Calculated properties

According to r2SCAN, Ba3Sr4B3O9F5 (P63mc) has an E above hull of 0.0 meV atom⁻¹, a cohesive energy of 6.01 eV per atom and a mass density of 4.88 g/cm3. In experiments on Ba3Sr4B3O9F5 (P63mc), the density is 4.814 g/cm³ (calculated from X-ray cell, X-ray diffraction).
At the r²SCAN+rVV10 level, Ga3CsS5 (P21/c) shows a distance between the nearest gallium and sulfur atoms of 2.21 Å and a distance between the nearest cesium and sulfur atoms of 3.55 Å.